Computed values

r2SCAN+rVV10 run on monoclinic Sr₃Ga₂Sb₄ (C2/c, monoclinic) finished: r.m.s. amplitude of vibration of antimony parallel to the a axis at 298 K = 0.107 Å, rms displacement of Sb along the b axis at 298 K = 0.098 Å, square root of the c-axis mean-square displacement (MSD) of Sb at 298 K = 0.120 Å
r²SCAN run on Cu2B2Se3S (C2) finished: r.m.s. amplitude of vibration of selenium parallel to the a axis at 298 K = 0.076 Å, rms displacement of Se along the b axis at 298 K = 0.071 Å, square root of the c-axis mean-square displacement (MSD) of Se at 298 K = 0.072 Å, r.m.s. amplitude of vibration of sulfur parallel to the a axis at 298 K = 0.070 Å, rms displacement of S along the b axis at 298 K = 0.074 Å, square root of the c-axis mean-square displacement (MSD) of S at 298 K = 0.073 Å
r²SCAN run on tetragonal ScNi₄As₂ (P4₂/mnm, tetragonal) finished: square root of the c-axis mean-square displacement (MSD) of Sc at 298 K = 0.084 Å, root-mean-square displacement of scandium perpendicular to the c axis at 298 K = 0.084 Å, square root of the c-axis mean-square displacement (MSD) of Ni at 298 K = 0.075 Å, root-mean-square displacement of nickel perpendicular to the c axis at 298 K = 0.081 Å, square root of the c-axis mean-square displacement (MSD) of As at 298 K = 0.063 Å, root-mean-square displacement of arsenic perpendicular to the c axis at 298 K = 0.076 Å
r²SCAN run on orthorhombic BaCu₃O₄ (Cmmm, orthorhombic) finished: r.m.s. amplitude of vibration of oxygen parallel to the a axis at 298 K = 0.076 Å, rms displacement of O along the b axis at 298 K = 0.075 Å, square root of the c-axis mean-square displacement (MSD) of O at 298 K = 0.152 Å
r²SCAN run on orthorhombic MgSn₂O₅ (Cmcm, orthorhombic) finished: r.m.s. amplitude of vibration of magnesium parallel to the a axis at 298 K = 0.088 Å, rms displacement of Mg along the b axis at 298 K = 0.074 Å, square root of the c-axis mean-square displacement (MSD) of Mg at 298 K = 0.067 Å, r.m.s. amplitude of vibration of tin parallel to the a axis at 298 K = 0.059 Å, rms displacement of Sn along the b axis at 298 K = 0.060 Å, square root of the c-axis mean-square displacement (MSD) of Sn at 298 K = 0.059 Å
r2SCAN+rVV10 run on monoclinic CsHg₅Cl₁₁ (C2/m, monoclinic) finished: r.m.s. amplitude of vibration of cesium parallel to the a axis at 298 K = 0.198 Å, rms displacement of Cs along the b axis at 298 K = 0.173 Å, square root of the c-axis mean-square displacement (MSD) of Cs at 298 K = 0.136 Å, r.m.s. amplitude of vibration of mercury parallel to the a axis at 298 K = 0.171 Å, rms displacement of Hg along the b axis at 298 K = 0.193 Å, square root of the c-axis mean-square displacement (MSD) of Hg at 298 K = 0.173 Å
r2SCAN+U run on orthorhombic Mg₃VO₄ (Cmmm, orthorhombic) finished: r.m.s. amplitude of vibration of magnesium parallel to the a axis at 298 K = 0.064 Å, rms displacement of Mg along the b axis at 298 K = 0.064 Å, square root of the c-axis mean-square displacement (MSD) of Mg at 298 K = 0.063 Å, r.m.s. amplitude of vibration of vanadium parallel to the a axis at 298 K = 0.053 Å, rms displacement of V along the b axis at 298 K = 0.053 Å, square root of the c-axis mean-square displacement (MSD) of V at 298 K = 0.058 Å
r²SCAN run on Cs2H6TeO6Cl2 (P21/c) finished: r.m.s. amplitude of vibration of cesium parallel to the a axis at 298 K = 0.184 Å, rms displacement of Cs along the b axis at 298 K = 0.159 Å, square root of the c-axis mean-square displacement (MSD) of Cs at 298 K = 0.161 Å, r.m.s. amplitude of vibration of hydrogen parallel to the a axis at 298 K = 0.195 Å, rms displacement of H along the b axis at 298 K = 0.201 Å, square root of the c-axis mean-square displacement (MSD) of H at 298 K = 0.210 Å
r2SCAN+rVV10 run on orthorhombic BaCdS₂ (Pnma, orthorhombic) finished: r.m.s. amplitude of vibration of sulfur parallel to the a axis at 298 K = 0.123 Å, rms displacement of S along the b axis at 298 K = 0.102 Å, square root of the c-axis mean-square displacement (MSD) of S at 298 K = 0.106 Å
r²SCAN run on rhombohedral KZn₄AsP₂ (R-3m, rhombohedral) finished: square root of the c-axis mean-square displacement (MSD) of K at 298 K = 0.128 Å, root-mean-square displacement of potassium perpendicular to the c axis at 298 K = 0.134 Å, square root of the c-axis mean-square displacement (MSD) of Zn at 298 K = 0.150 Å, root-mean-square displacement of zinc perpendicular to the c axis at 298 K = 0.125 Å, square root of the c-axis mean-square displacement (MSD) of As at 298 K = 0.125 Å, root-mean-square displacement of arsenic perpendicular to the c axis at 298 K = 0.118 Å
r²SCAN run on monoclinic AgAlGe₂O₆ (C2/c, monoclinic) finished: r.m.s. amplitude of vibration of silver parallel to the a axis at 298 K = 0.194 Å, rms displacement of Ag along the b axis at 298 K = 0.153 Å, square root of the c-axis mean-square displacement (MSD) of Ag at 298 K = 0.122 Å, r.m.s. amplitude of vibration of aluminum parallel to the a axis at 298 K = 0.085 Å, rms displacement of Al along the b axis at 298 K = 0.093 Å, square root of the c-axis mean-square displacement (MSD) of Al at 298 K = 0.099 Å
r²SCAN run on orthorhombic Cs₃AsO₄ (Pnma, orthorhombic) finished: r.m.s. amplitude of vibration of oxygen parallel to the a axis at 298 K = 0.159 Å, rms displacement of O along the b axis at 298 K = 0.171 Å, square root of the c-axis mean-square displacement (MSD) of O at 298 K = 0.178 Å